- Ra2PbO4 (space group C2/m): r²SCAN cell volume V 585.5 Å³, number of atoms in the cell 28
- Zr2Co (space group No. 140): vdW-DF2 unit cell volume (12 atoms) 234.6 Å³
- Sc4Hf6RuC8 (space group P2/m): r²SCAN unit cell volume (19 atoms) 268.7 Å³
- TiNiSi2 (space group Pmn21): GGA-PBE unit cell volume (Z = 2) 105.3 Å³, volume per atom 13.16 Å³
- GeS2 (space group P42/mnm): BEEF-vdW unit-cell volume (6 atoms) 129.6 Å³, volume per atom 21.61 Å³
- Sc8B8N3Cl (space group No. 156): r²SCAN unit cell volume 223.8 Å³, number of formula units Z 1
- tetragonal perovskite lead titanate: vdW-DF cell volume 73.27 Å³, number of formula units Z 1, volume per atom 14.65 Å³
- SrZrPd2 (space group No. 123): rMS-RPBEl unit cell volume 89.81 Å³, number of formula units Z 1